Computed values

HSE predicts that RbCu2Cl3 (space group Cmcm) has a volume of the conventional unit cell of 631.4 Å³ and a number of atoms in the cell of 24.